HSE06 + spin-orbit coupling run on Ba2 O3 Zn1 in C2/c, #15, hole transport finished: maximum power factor per unit relaxation time (PF/τ) at room temperature = 14 ×10¹⁰ W/(m K² s), maximum power factor per unit relaxation time (PF/τ) at 600 K = 20 ×10¹⁰ W/(m K² s), maximum power factor per unit relaxation time (PF/τ) at 900 K = 21 ×10¹⁰ W/(m K² s)
r²SCAN+rVV10 run on Eu3As2S8 in R-3c finished: mean phonon frequency = 183 cm⁻¹, Debye characteristic temperature from the first moment of the phonon spectrum = 352 K, widest gap in the phonon density of states = 44 cm⁻¹, phonon zero-point energy E_ZP = 34.1 meV per atom, constant-volume specific heat capacity at 298 K = 0.345 kJ/(kg K)
r²SCAN+rVV10 run on Ge1 Pt1 Te1 in P2_13, #198 finished: G = 76 GPa, Young's modulus = 191 GPa
HISS+SOC run on WMoN in P4/nmm finished: computed bandgap = 0.00 eV
r²SCAN+U+rVV10 run on Br8 Co2 Cs1 Mn1 in R-3, #148 finished: μ_0M_s = 0.066 T, spin polarisation P(E_F) = -97 %
r²SCAN run on Bi2 Ir1 Mg6 in P-62m, #189 finished: reflectance dip wavelength = 420 nm, reflectance at the dip = 45 %
r²SCAN run on B1 F6 H1 Rb2 in Cm, #8 finished: H–F nearest-neighbor distance = 1.06 angstrom, B–F nearest-neighbor distance = 1.39 angstrom, Rb–F nearest-neighbor distance = 2.76 angstrom
r²SCAN run on Fe4 P4 V5 in I4/m, #87 finished: vanadium 3d density of states at the Fermi energy per eV per vanadium atom = 0.58, iron 3d density of states at the Fermi energy per eV per iron atom = 0.52, phosphorus 3p density of states at the Fermi energy per eV per phosphorus atom = 0.045
HSE06 run on In3 Na3 S4 Se2 in C2/m, #12 finished: computed bandgap = 2.58 eV
r²SCAN run on Co4 Ga1 Mn3(101) in I4/mmm, #139, Co-terminated, with Mn, Co and Mn beneath and, on the other side, Ga-terminated, with Co beneath finished: γ_avg = 2.46 J/m2, average isotropic surface stress (positive = tensile) = -0.8 N/m
r²SCAN+rVV10 with HSE06 band edges run on P6_3/mcm Zr5Al3C (0001)/Cmm2 V2MoO8 (010) (remark: this method failed a lab check: a barrier's change between two metals on one substrate) finished: E_c − E_F at the interface = -0.19 eV, E_F − E_v at the interface = 2.14 eV
r²SCAN+rVV10 run on C21H15FO2S in P2_1, #4 finished: n(S 3p) per atom summed over filled states = 2.8, occupied S 3p band center relative to the valence band maximum = -5.12 eV, n(F 2p) per atom summed over filled states = 5.3, occupied F 2p band center relative to the valence band maximum = -6.41 eV
r²SCAN run on AgCuGa2Se4 in I-4, (102) surface, ending in Se over AgCuGa2Se2 finished: γ_avg = 0.41 J/m2, average isotropic surface stress (positive = tensile) = 0.4 N/m
HSE06 run on Mn1 Ta2 Te4 in C2/m, #12 finished: computed bandgap = 0.00 eV
r²SCAN run on Ca1 O3 S1 in P2_1/c, #14 finished: C44 = 42.8 GPa, C55 = 26.6 GPa, C66 = 31.7 GPa, C15 = -7.9 GPa, C25 = -7.7 GPa, C35 = -2.1 GPa
LDA run on Al1 In1 N4 Sc2 in R-3m, #166 finished: computed bandgap = 1.23 eV